* RbGeH (P2$_1$/m, No. 11): r²SCAN+rVV10, quasi-harmonic to first order, at constant pressure, with the electrons' part, if any r2SCAN isobaric heat capacity at room temperature 57.6 J/(mol K)
* HoIr$_2$ (Fd$\bar{3}$m, No. 227): r²SCAN, quasi-harmonic to first order, at constant pressure, with the electrons' part, if any r2SCAN isobaric heat capacity at room temperature 75.3 J/(mol K)
* Ti$_3$MoGa$_2$ (P$\bar{3}$m1, No. 164): r²SCAN, quasi-harmonic to first order, at constant pressure, with the electrons' part, if any r2SCAN isobaric heat capacity at room temperature 140.4 J/(mol K)
* NaTi$_3$N$_4$ (R$\bar{3}$m, No. 166): r²SCAN, quasi-harmonic to first order, at constant pressure, with the electrons' part, if any r2SCAN isobaric heat capacity at room temperature 156.8 J/(mol K)
* stannite-type CuZn$_2$GaS$_4$: r²SCAN, quasi-harmonic to first order, at constant pressure, with the electrons' part, if any r2SCAN isobaric heat capacity at room temperature 180.8 J/(mol K)
* Fe$_3$Co$_4$Al (P4/mmm, No. 123): r²SCAN, quasi-harmonic to first order, at constant pressure, with the electrons' part, if any r2SCAN isobaric heat capacity at room temperature 180.8 J/(mol K)
* AlB2-type ScB2 (P6/mmm): r²SCAN, quasi-harmonic to first order, at constant pressure, with the electrons' part, if any r2SCAN isobaric heat capacity at room temperature 49.5 J/(mol K)
* Ni$_2$TeS$_3$ (P2$_1$, No. 4): r²SCAN+rVV10, quasi-harmonic to first order, at constant pressure, with the electrons' part, if any r2SCAN isobaric heat capacity at room temperature 139.2 J/(mol K)
* KNb$_3$O$_8$ (P2$_1$/c, No. 14): r²SCAN, quasi-harmonic to first order, at constant pressure, with the electrons' part, if any r2SCAN isobaric heat capacity at room temperature 229 J/(mol K)
* Al$_2$GeTe (I$\bar{4}$2d, No. 122): r²SCAN+rVV10, quasi-harmonic to first order, at constant pressure, with the electrons' part, if any r2SCAN isobaric heat capacity at room temperature 90.8 J/(mol K)
* Ni$_2$ZrSb (P6$_3$/mmc, No. 194): r²SCAN, quasi-harmonic to first order, at constant pressure, with the electrons' part, if any r2SCAN isobaric heat capacity at room temperature 98.8 J/(mol K)
* LaAlTeO$_6$ (P312, No. 149): r²SCAN, quasi-harmonic to first order, at constant pressure, with the electrons' part, if any r2SCAN isobaric heat capacity at room temperature 162.9 J/(mol K)